| Formula | Symmetry | Method | Result |
|---|---|---|---|
| EuLuCuTe$_3$ | Cmcm, #63 | r²SCAN+rVV10 | magnetic moment on the europium atom 6.92 μB |
| Ba2CePuO6 | P21/c | DFT-r2SCAN | magnetic moment on the cerium atom 0.06 μB; magnetic moment on the plutonium atom 3.53 μB |
| CsUSe2 | R-3m | r²SCAN+rVV10 | magnetic moment on the uranium atom 2.65 μB; magnetic moment on the selenium atom -0.04 μB |
| TaNbNi$_{14}$ | P4/mmm, #123 | DFT-r2SCAN | magnetic moment on the tantalum atom -0.06 μB; magnetic moment on the niobium atom -0.09 μB |
| Rb$_2$Pu$_2$VSe$_6$ | C2/m, #12 | r²SCAN+rVV10 | magnetic moment on the plutonium atom 4.44 μB; magnetic moment on the vanadium atom 2.11 μB |
| NaLi$_2$VF$_6$ | R3, #146 | r²SCAN+U | magnetic moment on the vanadium atom 1.55 μB |
| RbVF$_4$ | C2/c, #15 | r²SCAN+U | magnetic moment on the vanadium atom 1.52 μB |
| Cs$_2$FeSe$_2$ | Ibam, #72 | r²SCAN+rVV10 | magnetic moment on the iron atom 3.37 μB; magnetic moment on the selenium atom 0.11 μB |